Simulation summary

r2SCAN+rVV10 predicts that Na3LaY2Te6 in C2/m has a bulk modulus of 33 GPa.
r2SCAN+rVV10 gives C5H6Br2N2 in Cmce a bulk modulus of 15 GPa.